Calculated properties

| Formula | Symmetry | Functional | Maximum absolute site-projected moment within W spheres [μ_B] |
|---|---|---|---|
| WP4O12 | C2/c | hybrid DFT (HSE06) | 0.94 |